Simulation summary

When Si4 Ti1 Zr1 in F222, No. 22 is calculated with MS2, the cell volume V is 366.3 Å³ and the number of formula units Z is 4. We ran DFT-r2SCAN on Cu2PbGeCl6 in R-3 and found that its cell volume V (hexagonal axes, Z = 3) is 767.1 Å³. We ran r²SCAN+rVV10 on Cl3 Fr1 H2 in C2/c, No. 15 and found that its cell volume V is 584.6 Å³, its number of formula units Z is 4 and its volume per atom is 24.36 Å³. When Be4 Os1 Si1 in P-6m2, No. 187 is calculated with DFT-r2SCAN, the cell volume V (12 atoms) is 111.1 Å³. We ran PET-OMat-S (machine-learned potential) on hexagonal vanadium diboride and found that its cell volume V (Z = 1) is 23.59 Å³. We ran DFT-r2SCAN on LiRuO3 in P6322 and found that its cell volume V is 89.90 Å³ and its number of atoms in the cell is 10. We ran r²SCAN+rVV10 on F2 Ge1 O1 Sn1 in C2/m, No. 12 and found that its cell volume V is 340.8 Å³, its number of formula units Z is 4 and its volume per atom is 17.04 Å³. When europous carbonate (EuCO3) in R-3c, No. 167 is calculated with DFT-r2SCAN, the cell volume V (hexagonal axes, Z = 6) is 428.4 Å³. We ran DFT-PBEsol on Cs1 Mo2 O8 V1 in P-3m1, No. 164 and found that its cell volume V is 221.7 Å³ and its number of atoms in the cell is 12. We ran r²SCAN+rVV10 on scheelite-type barium tungsten oxide and found that its cell volume V is 397.4 Å³, its number of formula units Z is 4 and its volume per atom is 16.56 Å³. When palladium aluminate (PdAl2O4) in Imma, No. 74 is calculated with DFT-r2SCAN, the cell volume V (28 atoms) is 284.8 Å³. We ran DFT-r2SCAN on Y5Ni10Ir2 in Imm2 and found that its cell volume V (Z = 2) is 542.0 Å³.